Computed values

## Mo3Ta4 [R3m, rhombohedral]
TM results
remark: doubtful: it includes the strain energy of another functional's geometry
E − E(C2/m): 59.81 meV/atom